First-principles data

- YIn3N4 [Cmc21]: r2SCAN volume 16 Å³/atom
- Bi4GeS7 [P-3m1]: r2SCAN shifted to the HSE06 gap+SOC refractive index at 589 nm (across c) 4.81, refractive index at 589 nm (along c) 4.33
- CuAu-ordered copper indium sulfide, -0.8% (001) biaxial strain: GW (G0W0 from HSE06) computed band gap 1.0 eV [measured: unstrained CuInS2 (chalcopyrite, I-42d): band gap 1.5 eV (298 K)]
- PbBi2Se4 [R-3m]: HSE06 with spin-orbit coupling inversion energy by HSE06 (negative if inverted) -0.04 eV, band gap by HSE06 with spin-orbit coupling 0.04 eV, topological band gap by HSE06 0.04 eV
- lithium chlorosulfonate (LiSO3Cl) [C2/m]: r2SCAN+rVV10 highest phonon frequency 1370 cm-1, highest longitudinal phonon frequency at gamma 1370 cm-1, mean phonon frequency 451 cm-1, Debye temperature of the mean phonon frequency 866 K, widest phonon gap 409 cm-1, zero point energy 84.0 meV/atom
- Sc6BiO12 [R-3], (11-20) surface, 9.4 Å film: HSE06 computed band gap 0.0 eV
- Y2Ga4ScAlN8 [Amm2], uniaxial [001] strain of -1%: HSE06 longest distance from Sc to its first shell of neighbours 2.101 Å
- ZrSnO4 [Cmmm]: MVS computed band gap 3.0 eV
- Ti3Mo4 [R3m]: MACE-MPA-0 (machine-learned potential) lowest optical phonon at the zone centre (negative if imaginary) 151.8 cm⁻¹
- Sr3MoO6 [P21/c], F at the O position, 4e site, x = 0.4, y = 0.24, z = 0.06, in the growth limit that most favours the defect: r2SCAN with HSE06 band edges (remark: further charges may be stable) formation energy with Fermi level in mid gap -1.01 eV
- SmAgSi [P-62m]: r2SCAN nearest neighbours (Ag–Si) 2.73 Å, nearest neighbours (Sm–Si) 2.97 Å
- Pb4Te4SeS [P2/m]: rVV10 density of states within about 0.2 eV of the Fermi level 0.733 states/eV per atom
- CsGaP [Immm]: r2SCAN volume 33 Å³/atom
- YNi2GeSi [I4mm]: r2SCAN field gradient Vzz (Ge) 5.67 ×10²¹ V/m², field gradient's asymmetry (Ge) 0.00, quadrupole coupling size (Ge) 26.9 MHz, highest NQR line (Ge) 4.48 MHz, field gradient Vzz (Si) 3.12 ×10²¹ V/m², field gradient's asymmetry (Si) 0.00
- U2O2Cl5 [Cmmm]: r2SCAN sizes of spin moments (with spin-orbit coupling, U) 1.15 μB, net spin moment (with spin-orbit coupling) 2.82 μB per formula unit
- SrPb4Bi5Cu5O10Se5 [P4/n]: r2SCAN+rVV10 volume 18 Å³/atom